Simulation summary

At the DFT-r2SCAN level, monoclinic sodium scandium titanium sulfide (Na₃Sc₂TiS₆) in C2/m, #12 shows an average volume per atom of 20 Å^3/atom.
At the r2SCAN+rVV10 level, the In2Se3-oct/MoO₃ vdW heterojunction (remark: unreliable, as it has next to no gap) shows an interfacial binding energy (E_b) of 8.41 meV/Å² and an interlayer spacing of 3.00 Å.
According to DFT-r2SCAN, orthorhombic B1 C4 K1 O8 in Cmcm, #63 has an n-type DOS effective mass of 11 m_0, a 300 K effective density of conduction-band states N_C of 9.1e+20 per cm³, an energy separation to the next conduction band of 0.00 eV, an effective mass of holes of 10 m_0, a density of states effective mass of holes of 15 m_0 and a N_V (300 K) of 1.5e+21 per cm³.
At the DFT-r2SCAN level, cubic Ti₆PdPb intermetallic in Pm3̄, #200 (remark: doubtful: the average over energy may be far from the value at the Fermi level itself, and can even change the other way) shows an electronic density of states near the Fermi level (within about 0.2 eV) of 0.942 states/eV per atom.